Computed values

Ho2Ni2Si [C2/c] was studied in r²SCAN (remark: 4f moments left out), where its net magnetic moment μ equals 0.0 μ_B/atom. Within HSE, Sr2CaTe3 [Immm, No. 71] is found to have an electronic contribution to the dielectric constant of 5.44, a refractive index of 2.33, a birefringence magnitude of 0.002, an electronic zero-frequency reflectivity R(0) of 0.160 and an αe of 30.2 Å³ per formula unit. LiSrSeI [R-3m, No. 166] was studied in r²SCAN+rVV10 shifted to the HSE06 gap, where its long-wavelength index of refraction equals 2.02, its electronic contribution to the dielectric constant equals 4.10, its refractive index at a wavelength of 589 nm equals 2.10, its Δn(λ → ∞) equals 0.003, its refractive-index anisotropy at 589 nm equals 0.002 and its reciprocal dispersive power equals 19. Within r²SCAN, LaCu2As2 [P4/nmm, No. 129] is found to have a nearest-neighbour bond length d(Cu–As) of 2.39 angstrom and a nearest-neighbour bond length d(La–As) of 3.24 angstrom. Within r²SCAN+rVV10, K2CoSe2 [Ibam, No. 72] is found to have an E_hull of 0.0 meV atom⁻¹, a cohesive energy Ec of 3.44 eV per atom and a density of 3.48 g/cc. Within r²SCAN, Y6Cu5Zn [Cmmm, No. 65] is found to have a nearest-neighbour bond length d(Y–Cu) of 2.98 angstrom and a nearest-neighbour bond length d(Y–Zn) of 3.03 angstrom. Within r²SCAN+rVV10, RaPb3Br8 [Pm-3m, No. 221] is found to have an E_hull of 55 meV atom⁻¹, a cohesive energy Ec of 3.27 eV per atom, a density of 5.97 g/cc and a ΔEf with SOC of -1.285 eV per atom. Within SCAN+rVV10, V3Co7 [C2/m, No. 12] (biaxially strained by +0.5% in the (100) plane) is found to have a N(E) within ~0.2 eV of EF of 0.832 states/eV per atom. Within HSE, the InGa7N8(001) surface [Cm, No. 8] (outermost layer Ga2N, subsurface N, from the bulk band edges) is found to have a surface ionization potential of 6.5 eV. Within GW (G0W0 from PBEsol), NaHCl2 [Pnnm, No. 58] ([010] axis strained by +4.5%, remaining dimensions unchanged) is found to have a theoretical electronic band gap of 8.2 eV. CsBiSTe [R3m, No. 160] was studied in SevenNet-l3i5 (machine-learned potential), where its enthalpy of formation equals -0.7 eV per atom. Within r²SCAN, HfZrNi10 [Pmmm, No. 47] is found to have a 5d-projected local density of states at the Fermi level per eV per hafnium atom of 0.47, a 4d-projected local density of states at the Fermi level per eV per zirconium atom of 0.56 and a 3d-projected local density of states at the Fermi level per eV per nickel atom of 0.74. Sm2MnTiO6 [P2_1/c, No. 14] (at T = 300 K) was studied in r²SCAN+U, where its lattice component of thermal conductivity (κl) equals 3.8 W/(m·K), its isotope-pure lattice thermal conductivity (LTC) equals 3.9 W/(m·K), its κ_lat (grain size 100 nm) equals 2.6 W/(m·K), its lattice thermal diffusivity equals 1.4 mm²/s, its volumetric specific heat at constant volume equals 2.74 MJ/(m³ K) and its specific-heat-weighted anharmonic phonon linewidth in percent of frequency equals 3.2. Within r²SCAN+rVV10 with HSE06 band edges, a Te atom occupying an As lattice site in Ba3As14 [P2_1/c, No. 14] (on the 4e position, fractional coordinates 0.39, 0.56, 0.82) is found to have a ZPL (h⁺ capture at q = 0) of 1.12 eV, an E_rel (h⁺ capture at q = 0) of 0.26 eV, a ⟨ħω⟩ (h⁺ capture, initial q = 0) of 17 meV, a lower limit of the Huang-Rhys parameter for hole capture at q = 0 of 15.5, a classical energy barrier for hole capture by multiphonon emission at charge 0 of 0.72 eV and a free-to-bound emission peak (radiative hole capture, initial q = 0) of 0.86 eV. Pm2Cl3 [C2/m] was studied in r²SCAN+rVV10 (remark: 4f levels left out), where its E_hull equals 0.0 meV atom⁻¹ and its density equals 4.74 g/cc. a F-43m GaP (100)/Fdd2 TiP2S6 (100) stack was studied in r²SCAN+rVV10 with HSE06 band edges, where its VBO (GaP relative to TiP2S6) equals 0.794 eV and its CBO (GaP relative to TiP2S6) equals 0.681 eV.